First-principles data

| crystal | space group | system | functional | result |
|---|---|---|---|---|
| Zn₂CoTeO₆ | C2/c, #15 | T = 300 K | r²SCAN+U | lattice contribution to the thermal conductivity parallel to a 8.3 W m-1 K-1; κ_lat (b axis) 12 W m-1 K-1; lattice thermal conductivity along the c axis 13 W m-1 K-1 |
| wurtzite AlN | P63mc | at 600 K | r²SCAN | lattice thermal conductivity 130 W m-1 K-1; phonon thermal conductivity of the isotopically pure crystal 130 W m-1 K-1; lattice contribution to the thermal conductivity with 100 nm grains 64 W m-1 K-1; phonon thermal diffusivity 37 mm²/s; constant-volume heat capacity 3.44 MJ/(m³ K); heat-capacity-weighted anharmonic linewidth (% of frequency) 0.49 |